Simulation summary

With PBE, we obtain for LiLaGe (P6₃mc, No. 186) a conventional cell volume (Z = 2) of 141.5 Å³. With HSE06, we obtain for BiInO4 (Cmmm) a volume of the conventional unit cell of 158.5 Å³ and a number of formula units Z of 2. Calculations on Fe₄CoRh (C2/m, No. 12) with r2SCAN yield a unit cell volume (12 atoms) of 146.8 Å³. With PBEsol+D3(BJ), we obtain for LiF (Fm-3m) a volume of the unit cell of 62.35 Å³ and a number of atoms in the cell of 8. With r2SCAN, we obtain for Be₂CdZnSe₄ (I4̄2m, No. 121) a unit cell volume of 339.1 Å³, a number of formula units Z of 2 and a volume per atom of 21.20 Å³. With r2SCAN, we obtain for InGa₃Sb₃As (Cm, No. 8) a unit cell volume of 461.0 Å³, a number of formula units Z of 2 and a volume per atom of 28.81 Å³. With r2SCAN, we obtain for Na₂HgBr₃Cl (Cm, No. 8) a conventional cell volume of 418.4 Å³, a number of formula units Z of 2 and a volume per atom of 29.89 Å³. With PET-OMAD-S (machine-learned potential), we obtain for Ca₅PdAu₄ (P4/mmm, No. 123) a unit cell volume of 223.7 Å³ and a number of formula units Z of 1. Calculations on SnPb₅Ge₆ (P4̄m2, No. 115) with r2SCAN yield a volume of the unit cell of 379.0 Å³ and a number of formula units Z of 1. Calculations on TiTaCo4Ni2 (Pmm2) with EAM (force field) yield a unit cell volume of 98.62 Å³ and a number of formula units Z of 1. With r2SCAN, we obtain for ZrPbO₄ (I4₁md, No. 109) a unit cell volume (24 atoms) of 323.2 Å³. Calculations on ZrTiWSi6 (P2) with PET-OMAD-S (machine-learned potential) yield a conventional cell volume (Z = 1) of 129.2 Å³. With PBEsol, we obtain for Ta₂AlB (P6₃/mmc, No. 194) a unit cell volume of 118.8 Å³ and a number of formula units Z of 2. With r2SCAN+U, we obtain for leningradite (PbCu₃V₂O₈Cl₂) a unit-cell volume (Z = 4) of 929.9 Å³ and a volume per atom of 14.53 Å³. Calculations on CrMnPd₆ (P4/mmm, No. 123) with r2SCAN yield a volume of the unit cell (Z = 1) of 118.5 Å³. With PBEsol, we obtain for wurtzite ZnS (P63mc) a volume of the unit cell of 77.00 Å³ and a number of formula units Z of 2. Calculations on HfCrN (P4/nmm, No. 129) with r2SCAN yield a conventional cell volume (6 atoms) of 70.92 Å³ and a volume per atom of 11.82 Å³. Calculations on Cd5In2S8 (I-4m2) with PET-OMAD-S (machine-learned potential) yield a cell volume of 750.7 Å³ and a number of atoms in the cell of 30. Calculations on Hf₂GeO₆ (P3̄m1, No. 164) with SevenNet-0 (machine-learned potential) yield a volume of the conventional unit cell (9 atoms) of 93.68 Å³ and a volume per atom of 10.41 Å³. Calculations on Si₃P₄ (P31c, No. 159) with PET-MAD-S 1.6 (machine-learned potential) yield a unit-cell volume (Z = 4) of 578.3 Å³ and a volume per atom of 20.66 Å³. Calculations on Fe2Co4Si3Ge (Pmm2) with PET-OMat-S (machine-learned potential) yield a conventional cell volume (10 atoms) of 120.9 Å³. With PBEsol, we obtain for HfZrO4 (I41/a) a unit cell volume of 262.7 Å³ and a number of atoms in the cell of 24. Calculations on Gd3Co6Ge2 (Im-3m) with PBE+U yield a volume of the unit cell of 699.2 Å³ and a number of atoms in the cell of 44. With r2SCAN, we obtain for Th₃Mn₂Co₃Al (Amm2, No. 38) a unit-cell volume (Z = 2) of 339.1 Å³ and a volume per atom of 18.84 Å³. Calculations on TiNbN₂ (I4₁/amd, No. 141) with MACE-MPA-0 (machine-learned potential) yield a unit-cell volume of 163.8 Å³, a number of atoms in the cell of 16 and a volume per atom of 10.23 Å³. Calculations on SrB₂PbO₆ (R3̄, No. 148) with BEEF-vdW yield a conventional cell volume (hexagonal axes, 30 atoms) of 399.1 Å³ and a volume per atom of 13.30 Å³. Calculations on BaMgZn2 (Pnma) with r2SCAN yield a volume of the unit cell (Z = 4) of 430.1 Å³. Calculations on RbRhS₂ (R3̄m, No. 166) with PBEsol yield a unit cell volume (hexagonal axes) of 244.6 Å³ and a number of atoms in the cell of 12. Calculations on antiperovskite Ca₃NSb with LDA yield a cell volume V of 107.2 Å³ and a number of atoms in the cell of 5. Calculations on delafossite CuGaO2 (R-3m) with PET-OMat-S (machine-learned potential) yield a unit-cell volume (hexagonal axes) of 136.6 Å³ and a number of atoms in the cell of 12. Calculations on TiSi₂C₃ (P3m1, No. 156) with PBEsol yield a unit-cell volume of 66.90 Å³ and a number of atoms in the cell of 6. With HSEsol, we obtain for BaCaO₂ (P6₃/mmc, No. 194) a volume of the conventional unit cell of 131.0 Å³ and a number of formula units Z of 2.